Li4PbMnO6 (C2, No. 5) / r2SCAN+U / r2SCAN+U BTE phonon MFP at 50% thermal conductivity accumulation at 300 K: 20.7 nm / four-phonon scattering fraction for heat-carrying modes at 300 K from the Boltzmann transport equation with r2SCAN+U: 14.9 %